Computed values

Sr₂TiVO₆ (No. 123) by HSEsol (remark: other calculations of this phase find no net moment) -> net moment per formula unit 1.00 μB
NpMn₂Ge₂ (No. 139) by r2SCAN -> net moment per formula unit 0.00 μB
NaMo₂P₄H (No. 11) by r2SCAN+rVV10 -> net moment per formula unit 0.00 μB
MnPdCl₆ (No. 162) by r2SCAN+U+rVV10 (remark: the magnetic order is undecided) -> net moment per formula unit 0.00 μB
chromium nitride (CrN) (No. 164) by r2SCAN -> net moment per formula unit 0.00 μB
Fe₃GaAl₂ (No. 123) by HSE06 (remark: doubtful; other calculations of this phase find no net moment) -> net moment per formula unit 5.26 μB
GdSbTe (No. 129) by r2SCAN -> net moment per formula unit 0.00 μB
LaYV₂O₈ (No. 119) by HSE06 -> net moment per formula unit 0.00 μB
Be₇B (No. 225) by r2SCAN -> net moment per formula unit 0.00 μB
MnFe₅Cd₄ (No. 123) by OFR2 (remark: another spin order may be lower) -> net moment per formula unit 12.80 μB
Rh2TiIn (C2/m) by PBEsol -> net moment per formula unit 0.00 μB
Ti₃Fe₉Si₄ (No. 65) by r2SCAN -> net moment per formula unit 4.0 μB
W₂Co (No. 140) by r2SCAN -> net moment per formula unit 0.00 μB
Tl₂Ba₂S₃ (No. 199) by r2SCAN -> net moment per formula unit 0.00 μB
rock-salt lutetium monotelluride (No. 225) by PBEsol -> net moment per formula unit 0.00 μB
Zr₂Co₅AlB₂ (No. 127) by r2SCAN -> net moment per formula unit 1.58 μB
Ti2FeNi9 (P4/mmm) by PBEsol+SOC -> net moment per formula unit 4.73 μB
Ac₂NiMnO₆ (No. 225) by r2SCAN+U -> net moment per formula unit 5.0 μB
MgAlSb (No. 143) by r2SCAN+rVV10 -> net moment per formula unit 0.00 μB
Zn₂GaBi₅ (No. 8) by r2SCAN+rVV10 -> net moment per formula unit 0.00 μB
monazite cerium phosphate by revPBE -> net moment per formula unit 1.00 μB
TiNb₃WSb₄ (No. 8) by PBE -> net moment per formula unit 0.00 μB
Mn₃Fe₃Sb₂P (No. 174) by PBEsol (remark: doubtful: it relaxed to a cell whose proportions differ from the given one's by over 8%; another spin order may be lower) -> net moment per formula unit 12.18 μB
TaRuCoGa (No. 215) by PBEsol (remark: another spin order may be lower) -> net moment per formula unit 0.62 μB